DFT results

[AM05] niobium(IV) oxide (I4₁/amd), +1.5% biaxial strain in the (001) plane: DOS within ~0.2 eV of EF = 0.286 states/eV per atom
[DFT-HSE06] La₄InSbSe₂ (P2/m): DOS within ~0.2 eV of EF = 0.270 states/eV per atom
[rMS-RPBEl] TiV₃C₃ (R3m): DOS within ~0.2 eV of EF = 0.679 states/eV per atom
[BLYP] Mn₂CoN (P6̄m2), on the lattice of Mn2IrN: DOS within ~0.2 eV of EF = 1.109 states/eV per atom, mean Fermi velocity ⟨vF⟩ = 2.020 10⁵ m/s, DOS spin polarization near EF = 23.70 %, largest local magnetic moment (spin contribution) = 1.249 μ_B
[TM] Y₆Sc₂O (Fm3̄m): DOS within ~0.2 eV of EF = 1.405 states/eV per atom
[DFT (LDA)] AgAuIn₄ (P4/mmm), on the lattice of NiAuIn4: DOS within ~0.2 eV of EF = 0.320 states/eV per atom
[HSE06+D3(BJ)] Pt₃Se₄Te₂ (Cm), at 3 GPa: DOS within ~0.2 eV of EF = 0.199 states/eV per atom
[DFT-HSE06] IrCoCuAl(110) (F4̄3m), 6.2 Å film: DOS within ~0.2 eV of EF = 0.295 states/eV per atom, DOS spin polarization near EF = -7.29 %, largest local magnetic moment (spin contribution) = 1.933 μ_B
[DFT-PBEsol] TiReSeTe₃ (P3m1), on the lattice of TiZrSeTe3: DOS within ~0.2 eV of EF = 0.659 states/eV per atom
[BLYP] Hf3TiRu2 (Amm2): DOS within ~0.2 eV of EF = 0.913 states/eV per atom
[SOGGA] La₂Au₄ZnGaIn₂ (C222): DOS within ~0.2 eV of EF = 0.554 states/eV per atom
[DFT-PBEsol] HfPdAg (I4mm), +1% uniaxial strain along [110], other dimensions held: DOS within ~0.2 eV of EF = 0.375 states/eV per atom, mean Fermi velocity ⟨vF⟩ = 5.266 10⁵ m/s, strain energy Es = 1.479 meV/atom, uniaxial normal stress (compression negative) = 2.836 GPa
[DFT-HSE06] tantalum diantimonide (I4/mmm): DOS within ~0.2 eV of EF = 0.407 states/eV per atom
[SCAN] CaAuSi (P4/nmm), on the lattice of CaRhSi: DOS within ~0.2 eV of EF = 0.450 states/eV per atom
[DFT-HSE06] Cu (Fm-3m), +1.5% biaxial strain in the (110) plane, other dimensions held: DOS within ~0.2 eV of EF = 0.227 states/eV per atom, mean Fermi velocity ⟨vF⟩ = 14.46 10⁵ m/s
[MS-B86bl] CrOs₃ (Pmmn): DOS within ~0.2 eV of EF = 0.758 states/eV per atom
[DFT (LDA)] TiIrCu₄ (F4̄3m): DOS within ~0.2 eV of EF = 0.797 states/eV per atom
[DFT-r2SCAN] Pt₆AuSb (Fm3̄m): DOS within ~0.2 eV of EF = 0.813 states/eV per atom
[HISS] vanadium aluminium carbide MAX phase (P6₃/mmc): DOS within ~0.2 eV of EF = 0.393 states/eV per atom
[BEEF-vdW] Hf₂WPd (P4/mmm): DOS within ~0.2 eV of EF = 0.688 states/eV per atom, mean Fermi velocity ⟨vF⟩ = 4.355 10⁵ m/s, arithmetic mean of the Voigt and Reuss shear moduli = 60.88 GPa, polycrystalline Young's modulus (Hill) = 161.9 GPa, elastic constant C11 = 235.4 GPa, elastic constant C12 = 135.2 GPa
[DFT-PBEsol] Mn (P63/mmc), at 10 GPa: DOS within ~0.2 eV of EF = 1.270 states/eV per atom
[DFT-PBEsol] AuAgSn₂(010) (P2₁/m), 6.5 Å film (remark: doubtful): DOS within ~0.2 eV of EF = 0.403 states/eV per atom
[DFT (LDA)] nickel monosilicide (P2₁3), on the lattice of NiGe (remark: doubtful: the average over energy may be far from the value at the Fermi level itself, and can even change the other way): DOS within ~0.2 eV of EF = 0.381 states/eV per atom
[DFT (LDA)] Nb₃Ni₂ (P6₃/mmc): DOS within ~0.2 eV of EF = 1.290 states/eV per atom
[DFT-HSE06] AlNbC₂(101̄0) (R3̄m), 9.0 Å film: DOS within ~0.2 eV of EF = 0.236 states/eV per atom
[DFT-PBEsol] Mg2GaGe (P21/m): DOS within ~0.2 eV of EF = 0.243 states/eV per atom, arithmetic mean of the Voigt and Reuss shear moduli = 24.65 GPa, polycrystalline Young's modulus (Hill) = 64.35 GPa, isotropic Poisson ratio (VRH) = 0.305, longitudinal acoustic velocity (polycrystalline average) = 4.669 km/s, vt (polycrystal) = 2.473 km/s
[MS-B86bl] Au₇Al (P1̄): DOS within ~0.2 eV of EF = 0.277 states/eV per atom
[AM05+SOC] TiBiS₂ (P6̄m2): DOS within ~0.2 eV of EF = 0.644 states/eV per atom, largest local magnetic moment (spin contribution) = 0.406 μ_B, maximum absolute local orbital moment = 0.016 μ_B
[DFT (LDA)] ordered Sn₀.₂₅Ge₀.₇₅ (P4̄m2): DOS within ~0.2 eV of EF = 0.058 states/eV per atom
[r²SCAN+SOC] V5Mo3 (P4/mmm): DOS within ~0.2 eV of EF = 1.043 states/eV per atom
[rVV10] 1T-platinum(IV) selenide (P3̄m1): DOS within ~0.2 eV of EF = 0.277 states/eV per atom, mean Fermi velocity ⟨vF⟩ = 4.034 10⁵ m/s
[DFT-r2SCAN] GeBi2Se2Te2 (R-3m): DOS within ~0.2 eV of EF = 0.398 states/eV per atom